r2SCAN+rVV10 gives Tl2SnCl6 (Fm-3m) a conventional cell volume (36 atoms) of 961.6 Å³.
r2SCAN predicts that LiTi2PbO6 (C2/c, monoclinic) has a conventional cell volume (Z = 4) of 546.9 Å³ and a volume per atom of 13.67 Å³.
HISS predicts that Sn5Ge2Si3 (Imm2) has a conventional cell volume (20 atoms) of 542.4 Å³.
PBEsol predicts that IrRhP4 (Pc, monoclinic) has a conventional cell volume of 180.0 Å³ and a number of formula units Z of 2.
PET-OMat-S (machine-learned potential) gives Zr2PdNiSi4 (Pm, monoclinic) a conventional cell volume (8 atoms) of 127.4 Å³ and a volume per atom of 15.93 Å³.
r2SCAN+rVV10 gives Cs3HfIBr6 (P4/mbm, tetragonal) a conventional cell volume (22 atoms) of 864.4 Å³.
optB88-vdW gives KNaCaSn (F-43m) a conventional cell volume of 484.9 Å³ and a number of formula units Z of 4.
SevenNet-0+D3(BJ) (machine-learned potential) gives C5H4Cl2OS2 (C2/c, monoclinic) a conventional cell volume (Z = 4) of 777.2 Å³ and a volume per atom of 13.88 Å³.